1. Ti2Ru3Sb2 in R3m: PBEsol0 computed band gap 1.7 eV
2. Ni3In4 in C2/m, (001) surface, 4.9 Å film: BLYP computed band gap 0.0 eV
3. Cu(O2)F in C222_1: DFT-HSE06 computed band gap 0.5 eV
4. YbAgAuSi2 in I-4m2: DFT-r2SCAN computed band gap 0.0 eV
5. ordered Sn0.5Ge0.5Se in R-3m: DFT-HSE06 computed band gap 0.0 eV
6. B2AsSb in P-4m2, under +4.5% shear between [100] and [001]: WC computed band gap 0.6 eV
7. AgZnGaS3 in Cm, +1% biaxial strain parallel to (001): DFT-r2SCAN computed band gap 1.2 eV
8. Zr2TiAg3 in P4/mmm: PBEsol+DMFT computed band gap 0.0 eV
9. MgAl3NOF12 in Pmm2: r²SCAN+rVV10 computed band gap 3.9 eV
10. Ni3(BO3)2 in Pnnm: GW (G0W0@r²SCAN) computed band gap 4.8 eV
11. Y6LuScO2 in Fm-3m: HSEsol computed band gap 0.0 eV
12. ordered Sr2SeBr0.5Cl1.5 in Cm: HISS computed band gap 4.9 eV
13. HfO2 in P4/nbm: DFT-HSE06 computed band gap 5.8 eV; vs expt.: HfO2 (phase not stated): band gap = 5.6 eV (approximate, gate dielectric)
14. tavorite LiMg(SO4)F: DFT-HSE06 computed band gap 8.2 eV
15. K2SrCdBi2 in Pmc2_1: DFT-HSE06 computed band gap 0.2 eV
16. Ba3SrTa2O9 in P-3m1, -1.2% biaxial strain in the (10-10) plane: TM computed band gap 3.5 eV